Calculated properties

tetragonal YScIn6 [No. 123] / r2SCAN / plasma frequency ω_p: 6.1 eV / rms Fermi velocity: 0.81 ×10⁶ m/s / D(E_F) including both spins: 0.51 per eV per atom / λ_ep: 0.50 / transport EPC parameter: 0.51 / phonon energy ħω where cumulative λ_tr(ω) reaches λ_tr/2: 12 meV